Calculated properties

[PBE] RbCaU2S4 (No. 166): cell volume V (hexagonal axes, 24 atoms) = 590.4 Å³
[HSE06] ZrGaAl2 (Fmmm): cell volume = 279.8 Å³, number of atoms in the cell = 16
[LDA] Co (No. 225): cell volume (4 atoms) = 40.05 Å³, volume per atom = 10.01 Å³
[r2SCAN] Sr2PtO4 (No. 65): unit cell volume (14 atoms) = 235.4 Å³